DFT results

## calcite-type BFeO3, (01-12)-oriented surface, top layer a half layer of BO, then O
r²SCAN+U results
surface energy σ: 1.12 J/m^2

## BaIrLa3 (space group C2/m)
r2SCAN meta-GGA results
ΔHf: -0.37 eV atom⁻¹

## Cd4STe3 (space group Pmn21), Te-on-Cd antisite defect, site at 0 0.83 0.46, multiplicity 2, Wyckoff letter a
r²SCAN+rVV10 with HSE06 band edges results
N_unpaired (q = +2): 0.00
N_unpaired (q = +1): 1
N_unpaired (q = 0): 0.00
N_unpaired (q = -1): 1
N_unpaired (q = -2): 0.00

## Ac2F2SSe (space group P-3m1)
r2SCAN meta-GGA results
average atomic basin volume of actinium from Bader analysis: 22.8 Å³
average atomic basin volume of selenium from Bader analysis: 34.0 Å³
average atomic basin volume of sulfur from Bader analysis: 29.6 Å³
average atomic basin volume of fluorine from Bader analysis: 12.6 Å³

## V3Se2 (space group I4/mmm), on the lattice of V3S2
r²SCAN+rVV10 results
DOS within ~0.2 eV of EF: 0.600 states/eV per atom

## BaGa2Sb2 (space group Pnma)
r²SCAN+rVV10 shifted to the HSE06 gap results
refractive index along the a axis at 589 nm: 5.08
b-axis refractive index at 589 nm: 4.89
refractive index nc at 589 nm: 4.63

## HgI6In2Th (space group R3)
r²SCAN+rVV10 results
mean Bader charge on mercury atoms: -0.02 e
mean Bader charge on indium atoms: 0.66 e
mean Bader charge on thorium atoms: 2.22 e
mean Bader charge on iodine atoms: -0.59 e

## MoCrRuPt (space group Pmmm)
r2SCAN meta-GGA results
molybdenum 4d occupation number per atom: 5.2
band center ε_4d − EF of occupied Mo states: -2.91 eV
chromium 3d occupation number per atom: 5.0
band center ε_3d − EF of occupied Cr states: -2.07 eV
ruthenium 4d occupation number per atom: 7.3
band center ε_4d − EF of occupied Ru states: -2.77 eV